[GGA-PBEsol] InAl3Sb4 in Pmm2: unit cell volume = 243.3 Å³, number of atoms in the cell = 8, volume per atom = 30.41 Å³
[GGA-PBE] LiSc4Si3 in P-31m: cell volume = 305.6 Å³, number of atoms in the cell = 16
[r²SCAN] TiW2C3 in R3m: unit cell volume (hexagonal axes) = 185.8 Å³, number of atoms in the cell = 18
[r²SCAN] Cu2FeS3 in Imm2: unit cell volume = 213.5 Å³, number of formula units Z = 2, volume per atom = 17.79 Å³
[r2SCANh] BaSrTi2O6 in P4/mmm: unit cell volume (10 atoms) = 122.2 Å³, volume per atom = 12.22 Å³
[HSE] FrCsH2O2 in Cm: volume of the unit cell = 241.9 Å³, number of formula units Z = 2, volume per atom = 20.16 Å³
[r2SCAN+rVV10] K7O2Cl3 in I4/mmm: conventional cell volume (24 atoms) = 662.4 Å³, volume per atom = 27.60 Å³
[PET-OMat-S (machine-learned potential)] Sr2ZrVO6 in P4/mmm: unit cell volume (10 atoms) = 132.4 Å³, volume per atom = 13.24 Å³